crystal  space group  theory  result
Ni<sub>4</sub>GeSi<sub>3</sub>  P2<sub>1</sub>  PBEsol  unit cell volume (16 atoms) 194.2 Å³
Sc6O  P-31m  MACE-MPA-0 (machine-learned potential)  unit-cell volume (Z = 1) 144.7 Å³
TaInBi<sub>2</sub>O<sub>7</sub>  Imma  r2SCAN  unit cell volume (44 atoms) 606.3 Å³
NbCu<sub>2</sub>NdBa<sub>2</sub>O<sub>8</sub>  P4/mmm  r²SCAN+U  volume of the conventional unit cell (Z = 1) 188.4 Å³; volume per atom 13.46 Å³
CdCa<sub>2</sub>TeO<sub>6</sub>  R3  PBEsol  volume of the unit cell (hexagonal axes) 394.9 Å³; number of formula units Z 3
MgSc<sub>2</sub>Ba  Fm-3m  PET-OMat-S (machine-learned potential)  unit cell volume 477.3 Å³; number of atoms in the cell 16; volume per atom 29.83 Å³
AlGa<sub>3</sub>O<sub>6</sub>  Cm  PBEsol  volume of the conventional unit cell 204.5 Å³; number of formula units Z 2; volume per atom 10.22 Å³
Ni<sub>2</sub>PtFe<sub>3</sub>  P3m1  PBEsol  cell volume 71.65 Å³; number of atoms in the cell 6
NaAuSe  Cmcm  r²SCAN+rVV10  unit-cell volume 287.2 Å³; number of formula units Z 4
SnPbTe<sub>2</sub>  R-3m  LDA  cell volume (hexagonal axes, Z = 3) 382.5 Å³; volume per atom 31.88 Å³
BaAgAsSe3  P21/m  SevenNet-l3i5 (machine-learned potential)  cell volume (Z = 2) 320.7 Å³
ZnNi<sub>6</sub>Fe  P4/mmm  PBEsol  cell volume V (8 atoms) 85.75 Å³; volume per atom 10.72 Å³
ZrSc<sub>3</sub>  P-6m2  r2SCAN  volume of the conventional unit cell (4 atoms) 97.89 Å³
CsCdBr3  P63/mmc  PBE+D3(BJ)  cell volume V (Z = 2) 341.3 Å³
Hg<sub>2</sub>SeTe  R3m  PBEsol  cell volume V (hexagonal axes) 758.7 Å³; number of atoms in the cell 24
AuGe<sub>16</sub>F<sub>31</sub>  P1  r²SCAN+D4  unit cell volume 772.8 Å³; number of formula units Z 1
Tl<sub>2</sub>I<sub>3</sub>Br  P4/mmm  r²SCAN+rVV10  unit-cell volume 480.5 Å³; number of formula units Z 2
Sc4NiPd2Zn  R-3m  mBEEF  cell volume V (hexagonal axes, Z = 3) 424.3 Å³; volume per atom 17.68 Å³
BiTaS4  P2/m  rVV10  volume of the unit cell 143.9 Å³; number of formula units Z 1
Al<sub>2</sub>Ga<sub>2</sub>P<sub>3</sub>As  P3m1  r2SCAN  unit-cell volume 168.1 Å³; number of formula units Z 1
UPbBaO<sub>6</sub>  Cmcm  r2SCAN  unit cell volume (36 atoms) 547.9 Å³
phosphorus triiodide (PI<sub>3</sub>)  P-1  r²SCAN+D3(BJ)  volume of the conventional unit cell (Z = 2) 350.6 Å³
AlGaIn2Se6  #15  r²SCAN+rVV10  unit cell volume 1031 Å³; number of atoms in the cell 40
TiGeO<sub>4</sub>  F-43m  PET-OMAD-S (machine-learned potential)  volume of the conventional unit cell 541.9 Å³; number of formula units Z 4